According to DFT-r2SCAN, Rh2PdTe4 (No. 12) has an electronic density of states N(EF) with SO coupling of 0.46 per eV per atom.